Within GGA-PBEsol, a thin (110)-oriented layer of Ba<sub>5</sub>GaMg<sub>4</sub> (slab thickness ca. 9 Å, Miller indices {110} in the underlying cubic lattice, Al substitution at the outermost Ga positions) is found to have a work function φ of 2.65 eV.

Rh<sub>2</sub>O<sub>3</sub>(100) [Pbcn] on LaAlO<sub>3</sub>(01-12) [R-3c] was studied in r²SCAN+rVV10, where its shortest nearest-neighbour distance across the interface equals 1.99 Å.